Within DFT (r2SCAN), SrAlCH (space group P3m1) is found to have a calculated E_g (direct) of 1.39 eV.